First-principles data

According to WC, elpasolite Rb2KScF6 (Fm-3m) has a conventional cell volume (40 atoms) of 733.6 Å³. At the PET-MAD-S 1.6 (machine-learned potential) level, InGa₂N₃ (Cm) shows a volume of the unit cell of 304.1 Å³ and a number of atoms in the cell of 24. At the r²SCANh level, In₃Hf₄Ta₃O₂₀ (P1̄) shows a unit cell volume (60 atoms) of 725.4 Å³ and a volume per atom of 12.09 Å³. At the PBE level, L21 Cu₂HfAl shows a unit cell volume (Z = 4) of 240.3 Å³ and a volume per atom of 15.02 Å³. According to PBE, fluorite-type SiO₂ (Fm3̄m) has a unit-cell volume (12 atoms) of 96.26 Å³. At the PBE level, PbGe3SeSTe2 (Pm) shows a unit cell volume (Z = 1) of 218.4 Å³. At the r2SCAN level, Ti2Ge (P4/nmm) shows a cell volume V of 97.80 Å³ and a number of atoms in the cell of 6. At the MACE-MPA-0 (machine-learned potential) level, SnPb₂CGe₂ (I4̄m2) shows a cell volume (12 atoms) of 313.6 Å³. According to rev-vdW-DF2, ReRh2 (Immm) has a unit cell volume (Z = 2) of 84.54 Å³. According to r²SCANh, GaTaMo₂Te₃ (P2₁/m) has a conventional cell volume of 366.0 Å³ and a number of formula units Z of 2. At the r²SCAN+U+rVV10 level, Ca2Pt3O8 (C2/m) shows a cell volume (Z = 2) of 336.7 Å³. According to PBEsol, VCuI₂F (C2/m) has a volume of the unit cell (Z = 2) of 224.0 Å³ and a volume per atom of 22.40 Å³.